## IrRhZnAl (space group #216), -0.8% biaxial strain in the (110) plane
HSE06 results
computed bandgap energy: 0.0 eV